compound  case  theory  formation energy with the Fermi level at midgap [eV]
marrite (AgPbAsS3)  Tl at the Pb position (Tl_Pb), in the growth that favours it most  r²SCAN with HSE06 band edges  -0.04